formula; space group; functional; result
LuMnCoB2; I-4m2; PBE; "volume of the unit cell (Z = 2) 112.1 Å³; volume per atom 11.21 Å³"
HfTi14Sn4TcO40; P-1; r2SCAN; "volume of the unit cell 655.8 Å³; number of atoms in the cell 60; volume per atom 10.93 Å³"